## Si(001) with a Rh2Si overlayer, with segregated Ca
r2SCAN results
interface energy: 0.11 J/m²

## GaN(0001) with a ZrVSi overlayer
r2SCAN results
interface energy: 0.87 J/m²